First-principles data

ilmenite-type MnO₃Zn, temp. 600 K by r2SCAN+U → intragrain lattice thermal conductivity along a for a grain size of 100 nm 4.2 W/mK, lattice thermal conductivity along the b axis within a single 100 nm grain 4.2 W/mK, lattice thermal conductivity along the c axis within a single 100 nm grain 2.7 W/mK
orthorhombic CaO₂Zn (Pna2₁, #33), temp. 300 K by r2SCAN meta-GGA → intragrain lattice thermal conductivity along a for a grain size of 100 nm 4.1 W/mK, lattice thermal conductivity along the b axis within a single 100 nm grain 4.3 W/mK, lattice thermal conductivity along the c axis within a single 100 nm grain 6.5 W/mK
tetragonal Ba₄Fe₂I₅S₄ (I4/m, #87), temp. 600 K by r2SCAN+rVV10 → intragrain lattice thermal conductivity along a for a grain size of 100 nm 0.42 W/mK, lattice thermal conductivity along the b axis within a single 100 nm grain 0.42 W/mK, lattice thermal conductivity along the c axis within a single 100 nm grain 0.59 W/mK
tetragonal IrO₆Sc₂ (P4₂/mnm, #136), temp. 600 K by r2SCAN meta-GGA → intragrain lattice thermal conductivity along a for a grain size of 100 nm 4.6 W/mK, lattice thermal conductivity along the b axis within a single 100 nm grain 4.6 W/mK, lattice thermal conductivity along the c axis within a single 100 nm grain 4.3 W/mK
Mg2NbMoO6 (R3), at 300 K by r2SCAN+U → intragrain lattice thermal conductivity along a for a grain size of 100 nm 5.3 W/mK, lattice thermal conductivity along the b axis within a single 100 nm grain 5.3 W/mK, lattice thermal conductivity along the c axis within a single 100 nm grain 6.0 W/mK
orthorhombic CFN₂Y (Cmcm, #63), temp. 300 K by r2SCAN meta-GGA → intragrain lattice thermal conductivity along a for a grain size of 100 nm 6.9 W/mK, lattice thermal conductivity along the b axis within a single 100 nm grain 3.6 W/mK, lattice thermal conductivity along the c axis within a single 100 nm grain 5.3 W/mK
rhombohedral Li₇O₆U (R3, #146), temp. 300 K by r2SCAN+U → intragrain lattice thermal conductivity along a for a grain size of 100 nm 2.6 W/mK, lattice thermal conductivity along the b axis within a single 100 nm grain 2.6 W/mK, lattice thermal conductivity along the c axis within a single 100 nm grain 3.4 W/mK
MgCrV(PO4)2F2 (P-1), at 300 K by r2SCAN+U → intragrain lattice thermal conductivity along a for a grain size of 100 nm 5.9 W/mK, lattice thermal conductivity along the b axis within a single 100 nm grain 8.2 W/mK, lattice thermal conductivity along the c axis within a single 100 nm grain 5.0 W/mK